{"compound": "As1 Ru2 Sb1 Ta2", "space_group": "Pm, #6", "method": "r2SCAN", "volume of the unit cell [Å³]": 442.6, "number of formula units Z": 4, "volume per atom [Å³]": 18.44}
{"compound": "Rh", "space_group": "Fm-3m", "method": "PBEsol", "volume of the unit cell [Å³]": 53.97, "number of atoms in the cell": 4}
{"compound": "Ba1 Mg2 Si2 Sr1", "space_group": "P4mm, #99", "method": "MACE-MPA-0 (machine-learned potential)", "volume of the unit cell [Å³]": 164.2, "number of formula units Z": 1}
{"compound": "Ga1 In1 P1 Sb1", "space_group": "Pmm2, #25", "method": "PBE", "volume of the unit cell [Å³]": 112.5, "number of formula units Z": 1}
{"compound": "TiSiO4", "space_group": "P321", "method": "RPBE", "volume of the unit cell (12 atoms) [Å³]": 233.5}
{"compound": "Ge1 Sb2 Te4", "space_group": "R3m, #160", "method": "r2SCAN+D4", "volume of the unit cell (hexagonal axes, Z = 3) [Å³]": 661.7}
{"compound": "L12 PtCu3", "method": "PBE", "volume of the unit cell [Å³]": 52.14, "number of formula units Z": 1, "volume per atom [Å³]": 13.04}
{"compound": "N2 Si1 Zn1", "space_group": "P3m1, #156", "method": "PET-OMAD-S (machine-learned potential)", "volume of the unit cell [Å³]": 41.83, "number of atoms in the cell": 4}
{"compound": "ordered Cs0.5Rb0.5SnI3", "space_group": "P4/mmm, #123", "method": "PBEsol", "volume of the unit cell (10 atoms) [Å³]": 465.7}
{"compound": "C1 Ge3 Si4", "space_group": "P-43m, #215", "method": "PET-OMat-S (machine-learned potential)", "volume of the unit cell [Å³]": 147.5, "number of atoms in the cell": 8}
{"compound": "delta-HfN", "method": "PET-OMAD-S (machine-learned potential)", "volume of the unit cell [Å³]": 90.94, "number of atoms in the cell": 8, "volume per atom [Å³]": 11.37}
{"compound": "CoGa2Al6", "space_group": "P-62m", "method": "r2SCAN", "volume of the unit cell (9 atoms) [Å³]": 140.2}
{"compound": "Sb6Se6TeS2", "space_group": "Cm", "method": "HSE06+D3", "volume of the unit cell [Å³]": 824.3, "number of formula units Z": 2, "volume per atom [Å³]": 27.48}
{"compound": "As4 Ga2 In3 P1", "space_group": "Imm2, #44", "method": "PBEsol", "volume of the unit cell [Å³]": 506.6, "number of formula units Z": 2}
{"compound": "Se2 Sn1", "space_group": "P-4m2, #115", "method": "PET-OMat-S+D3(BJ) (machine-learned potential)", "volume of the unit cell [Å³]": 88.33, "number of formula units Z": 1}
{"compound": "Ag4 Ca2 Ga5", "space_group": "Immm, #71", "method": "r2SCAN", "volume of the unit cell [Å³]": 440.9, "number of formula units Z": 2}